formula; space group; system; experiment; theory; result
Mg2P2Se6; C2/m; -; -; r2SCAN+rVV10; "band gap pressure coefficient -57.7 meV/GPa; calculated V(dE_g/dV) 1.34 eV; calculated V(∂Eg^dir/∂V) 1.26 eV; modulus of hydrostatic compression 23.3 GPa"
Ta5RhPt4; P4/mmm; -; -; r²SCAN; "modulus of rigidity 118 GPa; E-modulus 308 GPa; transverse contraction ratio 0.31; density 18.5 g/cc; modulus of hydrostatic compression 264 GPa; A^U 1.5"
BiNiF6; P312; -; -; HSE; "magnitude of the largest Ni magnetic moment within atomic spheres 1.67 Bohr magnetons; magnitude of the largest Bi magnetic moment within atomic spheres 0.14 Bohr magnetons"
Sm2Tl; Pmmn; -; -; r²SCAN; "Sm 5d partial density of states at the Fermi level per eV per Sm atom 0.54; Tl 6s partial density of states at the Fermi level per eV per Tl atom 0.008; Tl 6p partial density of states at the Fermi level per eV per Tl atom 0.23"
PtRuO4; Cmmm; -; -; r²SCAN; "Pt 5d electron count per atom (filled states) 7.6; band center ε_5d − EF of occupied Pt states -4.78 eV; Ru 4d electron count per atom (filled states) 5.9; band center ε_4d − EF of occupied Ru states -3.53 eV; O 2p electron count per atom (filled states) 4.8; band center ε_2p − EF of occupied O states -5.03 eV"
Ca5Y3Mn3Ti5O24; P1; -; -; HSE; calculated min. direct gap 2.74 eV
Lu3CuO6; P-1; -; -; r2SCAN+U; V/N 12.2 A^3/atom
Ba2ScTaO6; Amm2; neutral native Ta interstitial, 30-atom cell, from the pure elements; -; r²SCAN; formation enthalpy 7.22 eV
Al(OH)2I·2H2O; C2/c; -; -; r2SCAN+rVV10; "I 5p electron count per atom (filled states) 5.6; normalized first moment of the occupied I 5p projected density of states about the VBM -0.39 eV"
MnN; P-1; -; -; r²SCAN; "hole effective mass at 22° from the normal to the ab plane 0.59 m₀; hole effective mass at 14 degrees from the crystallographic a direction 2.5 m₀; hole mass 22° off the (010) normal 4.7 m₀"
FeB-type TiSi; -; -; linear thermal expansion coefficient = 8.82 10⁻⁶/K (orthorhombic); r²SCAN; "mean CLTE (100 K) 2.9 10⁻⁶/K; mean CLTE (200 K) 6.5 10⁻⁶/K; mean CLTE (300 K) 7.9 10⁻⁶/K; mean CLTE (400 K) 8.6 10⁻⁶/K; mean CLTE (500 K) 8.9 10⁻⁶/K; mean CLTE (700 K) 9.3 10⁻⁶/K"
LaPtGaSi; Cmcm; -; -; optB88-vdW; V/N 21.0 A^3/atom